Compound, Symmetry, Method, PBEsol specific heat at constant pressure at 300 K [J/(mol K)]
cubic ZrAuAl, F4̄3m, "PBEsol, quasi-harmonic to first order, at constant pressure", 70.2
tetragonal CsKSrWO₅, P4/nmm, "PBEsol, quasi-harmonic to first order, at constant pressure, with the electrons' part, if any", 190.8
orthorhombic Ca₃ErGa₂, Pmc2₁, "PBEsol, quasi-harmonic to first order, at constant pressure, with the electrons' part, if any", 149.4
HoB2C2, P4/mbm, "PBEsol, quasi-harmonic to first order, at constant pressure", 72.5
tetragonal Mg₂Ir₅ZnB₂, P4/mbm, "PBEsol, quasi-harmonic to first order, at constant pressure, with the electrons' part, if any", 223
hexagonal ZrBeP, P6₃/mmc, "PBEsol, quasi-harmonic to first order, at constant pressure, with the electrons' part, if any", 61.5
hexagonal PbNbS₂, P6₃/mmc, "PBEsol, quasi-harmonic to first order, at constant pressure, with the electrons' part, if any", 91.2
tetragonal RuPdPt₇Pb, I4/mmm, "PBEsol, quasi-harmonic to first order, at constant pressure, with the electrons' part, if any", 255
tetragonal Li₂LaPd₂, I4/mmm, "PBEsol, quasi-harmonic to first order, at constant pressure", 119.0
La4As3, I-43d, "PBEsol, quasi-harmonic to first order, at constant pressure, with the electrons' part, if any", 177.1
rhombohedral Yb₂RhCu₃, R3̄m, "PBEsol, quasi-harmonic to first order, at constant pressure", 151.8
scheelite-type SmAsO₄, -, "PBEsol, quasi-harmonic to first order, at constant pressure", 112.8